Simulation summary

crystal  space group  functional  result
TaSiGe  P3_112  HSE06  unit cell volume 136.4 Å³; number of atoms in the cell 9; volume per atom 15.15 Å³
TaTi2Si3C6  P3m1  LDA  unit cell volume (Z = 1) 138.8 Å³
InTlCl6  R-3  r2SCAN  cell volume (hexagonal axes) 613.7 Å³; number of atoms in the cell 24
La2FePt3As4  P-4m2  r2SCAN  unit-cell volume (10 atoms) 195.2 Å³; volume per atom 19.52 Å³
BaO2 (barium peroxide)  Pnma  PET-MAD-S 1.6 (machine-learned potential)  cell volume 199.2 Å³; number of formula units Z 4
Cd7S2Se2Te3  C2/m  HSE06  volume of the conventional unit cell (28 atoms) 685.3 Å³
Ba3Ti3O6(BO3)2  P-62m  r²SCAN+rVV10  unit-cell volume (20 atoms) 253.6 Å³
Fe7Co4Ga  P-1  r2SCAN  unit cell volume 139.8 Å³; number of formula units Z 1
Na5ZnSiP  P-6m2  LAK  unit cell volume 171.0 Å³; number of atoms in the cell 8
In3Al2PSb4  R3m  PBEsol  volume of the conventional unit cell (hexagonal axes) 912.7 Å³; number of formula units Z 3
MgTaPtAu  I-4m2  PET-OMat-S (machine-learned potential)  unit cell volume 542.9 Å³; number of atoms in the cell 32; volume per atom 16.96 Å³
BeSe (beryllium selenide)  P4_2/mnm  r2SCAN  volume of the conventional unit cell (Z = 4) 144.5 Å³
CsKPt4Se6  R3m  PBEsol  unit cell volume (hexagonal axes) 960.8 Å³; number of formula units Z 3
Pt2Si  P63/mmc  r2SCAN  unit cell volume 89.92 Å³; number of formula units Z 2; volume per atom 14.99 Å³
YCoRu2C  P4/mmm  r2SCAN  cell volume V 67.80 Å³; number of atoms in the cell 5
Ta4N5  I4/m  r2SCAN  cell volume V 200.9 Å³; number of formula units Z 2